{"formula": "CoMnB3", "sg": "No. 63", "xc": "r²SCAN", "computed energy band gap [eV]": 0.00}
{"formula": "zinc-blende ZnSe", "case": "Ge_i migration, q = +2", "xc": "RPA+ on r2SCAN's orbitals", "remark": "this method missed its lab check", "3D migration barrier [eV]": 0.73}